Simulation summary

| compound | space group | system | theory | computed minimum direct band gap [eV] |
|---|---|---|---|---|
| tristrontium silicate | #215 | on the lattice of Ba3SiO5 | GW (G₀W₀@HSE06) | 4.930 |